Computed values

crystal  space group  functional  result
Ba2 O6 Pb1 Ti1  P4/mmm  SevenNet-l3i5 (machine-learned potential)  unit cell volume (10 atoms) 147.9 Å³
Cs2 I2 Ni3 P2  Fmm2  PBEsol  unit cell volume (Z = 4) 1023 Å³